{"formula": "tetragonal WOCl₄", "sg": "I4", "case": "at a temperature of 300 K", "xc": "r2SCAN+rVV10", "cubic forces at classical thermal displacements percent of harmonic": 15, "four phonon percent of heat carrying phonons scattering": 24, "tunnelling percent of conductivity": 5}
{"formula": "triclinic ZnAl₂TeSe₃", "sg": "P1", "case": "at a temperature of 300 K", "xc": "r2SCAN+rVV10", "cubic forces at classical thermal displacements percent of harmonic": 18, "four phonon percent of heat carrying phonons scattering": 7, "tunnelling percent of conductivity": 1}
{"formula": "orthorhombic GaTaO₄", "sg": "Pna2₁", "case": "at a temperature of 600 K", "xc": "r²SCAN", "cubic forces at classical thermal displacements percent of harmonic": 19, "four phonon percent of heat carrying phonons scattering": 10, "tunnelling percent of conductivity": 35}
{"formula": "ZnAs2O4", "sg": "P42/mbc", "case": "at 600 K", "xc": "r²SCAN", "cubic forces at classical thermal displacements percent of harmonic": 22, "four phonon percent of heat carrying phonons scattering": 28, "tunnelling percent of conductivity": 32}
{"formula": "orthorhombic Al₅As₃S₃", "sg": "Pmm2", "case": "at a temperature of 600 K", "xc": "r²SCAN", "cubic forces at classical thermal displacements percent of harmonic": 23, "four phonon percent of heat carrying phonons scattering": 19, "tunnelling percent of conductivity": 1}
{"formula": "Y3O4Br", "sg": "Cmcm", "case": "at 300 K", "xc": "r²SCAN", "cubic forces at classical thermal displacements percent of harmonic": 15, "four phonon percent of heat carrying phonons scattering": 9, "tunnelling percent of conductivity": 4}
{"formula": "alpha-Na₃PO₄", "sg": "P4̄2₁c", "case": "at a temperature of 300 K", "xc": "r²SCAN", "cubic forces at classical thermal displacements percent of harmonic": 16, "tunnelling percent of conductivity": 68}
{"formula": "BaMgB2O5", "sg": "P21/c", "case": "at 600 K", "xc": "r²SCAN", "cubic forces at classical thermal displacements percent of harmonic": 19, "four phonon percent of heat carrying phonons scattering": 27, "tunnelling percent of conductivity": 50}
{"formula": "monoclinic BaCu(SeO₃)₂", "sg": "C2/c", "case": "at a temperature of 300 K", "xc": "r²SCAN", "cubic forces at classical thermal displacements percent of harmonic": 17, "four phonon percent of heat carrying phonons scattering": 24, "tunnelling percent of conductivity": 18}
{"formula": "tetragonal Ca₂ZnBiN", "sg": "P4/mmm", "case": "at a temperature of 300 K", "xc": "r²SCAN", "cubic forces at classical thermal displacements percent of harmonic": 20, "four phonon percent of heat carrying phonons scattering": 16, "tunnelling percent of conductivity": 3}
{"formula": "Ca3As4", "sg": "Fdd2", "case": "at 300 K", "xc": "r2SCAN+rVV10", "cubic forces at classical thermal displacements percent of harmonic": 21, "four phonon percent of heat carrying phonons scattering": 4, "tunnelling percent of conductivity": 9}
{"formula": "trigonal Li₂EuSiO₄", "sg": "P3₁21", "case": "at a temperature of 300 K", "xc": "r²SCAN", "cubic forces at classical thermal displacements percent of harmonic": 17, "four phonon percent of heat carrying phonons scattering": 4, "tunnelling percent of conductivity": 12}